DFT results

crystal	symmetry	functional	remark	result
triclinic Na13 Nb4 O17	P1̄	DFT (r2SCAN)	-	magnetic moment 0.00 μB per formula unit
monoclinic Co1 O6 Pd1 Zr1	P2₁/c	r²SCAN+U	-	net moment per formula unit 0.00 μB
orthorhombic Ba2 Br3 Fe4 P3	Amm2	DFT (PBEsol)	another spin order may be lower	total magnetic moment 10.42 μB/formula unit
rhombohedral NdOF	R3̄m	vdW-DF3-opt2	4f moments left out	magnetic moment 0.00 μB per formula unit
orthorhombic Cu2 Hg1 I2 Te1	Cmc2₁	r²SCAN+rVV10	-	net magnetic moment 0.00 μB per formula unit
rhombohedral Hg3 Mg3 Pm2	R3m	DFT (r2SCAN)	4f moments left out	net moment per formula unit 0.00 μB
orthorhombic K₂La(NO₃)₅·2H₂O	Fdd2	DFT (r2SCAN)	-	total magnetic moment 0.00 μB per formula unit
monoclinic Cl6 Cs2 Pu1 Rb1	P2₁/c	r²SCAN+U	-	total spin moment 5.0 μB per formula unit
NaBaTaTcO6	F-43m	hybrid DFT (HSE06)	-	total magnetic moment 0.00 μB per formula unit
tetragonal C1 Re1 Ta1	P4/nmm	DFT (r2SCAN)	-	total spin moment 0.00 μB per formula unit
monoclinic Ac2 Lu1 O6 Sc1	P2₁/c	hybrid DFT (HSE06)	-	total spin moment 0.00 μB per formula unit
orthorhombic Ca1 Cd1 Zn1	Imm2	DFT (r2SCAN)	-	magnetic moment 0.00 μB/formula unit
hexagonal BN	-	r²SCAN+D4	-	total magnetic moment 0.00 μB per formula unit
rhombohedral C3 N6 Sc2	R3̄c	hybrid DFT (HSE06)	-	net magnetic moment 0.00 μB/formula unit
monoclinic Ga1 Sb1 Y4	C2/c	DFT (r2SCAN)	-	magnetic moment 2.57 μB/formula unit
NbCoNiAl	F-43m	mBEEF	other calculations of this phase find no net moment	total magnetic moment 1.67 μB/formula unit
tetragonal Au2 V1 Zr5	P4̄m2	rev-vdW-DF2	not the ground state	net magnetic moment 0.94 μB/formula unit
monoclinic Al3 As1 Se3	Cm	DFT (r2SCAN)	-	magnetic moment per formula unit 0.00 μB
orthorhombic Ga1 W1	Cmce	DFT (r2SCAN)	-	total magnetic moment per formula unit 0.00 μB
monoclinic As1 Ca1 Mg1 N3	Cc	hybrid DFT (HSE06)	-	magnetic moment 0.00 μB per formula unit
hexagonal Ge2 Ni3 Sb1	P6/mmm	DFT-LDA	-	net magnetic moment 0.00 μB/formula unit
Cs6O3Te2	Pm-3m	r²SCAN+rVV10	-	net magnetic moment 0.00 μB per formula unit
monoclinic Cr1 Li1 O4 V1	P2/m	r²SCAN+U	-	total magnetic moment 0.00 μB per formula unit
orthorhombic Bi1 Br2 Cr1 S2	Pmm2	DFT-LDA	another spin order may be lower	total magnetic moment per formula unit 3.0 μB
orthorhombic Mg1 O3 V1	Cmcm	DFT (r2SCAN)	the magnetic order is undecided	magnetic moment 1.0 μB per formula unit
FrHg2F7	Cmmm	r²SCAN+rVV10	-	total magnetic moment 0.00 μB/formula unit
orthorhombic Fe1 O6 Y3	Cmc2₁	r²SCAN+U	-	magnetic moment per formula unit 5.0 μB
monoclinic B2 Ba2 Ni1 O6	C2/m	DFT (PBEsol)	other calculations of this phase find no net moment	magnetic moment 2.00 μB/formula unit
Fe5Co4Pt	P4/mmm	DFT (PBE)	another spin order may be lower	net magnetic moment 21.21 μB per formula unit
monoclinic B2 Cu2 S1 Se3	C2	DFT (r2SCAN)	-	total magnetic moment 0.00 μB per formula unit
monoclinic Co2 Cu4 O5	Pc	r²SCAN+U	-	magnetic moment 0.14 μB/formula unit
monoclinic Co1 Mg1 Y1	C2/m	DFT (r2SCAN)	-	total magnetization per formula unit 0.00 μ_B